formula; symmetry; method; volume of the conventional unit cell (Z = 2) [Å³]
Sc3Rh4Ge4; Immm; r2SCAN; 361.9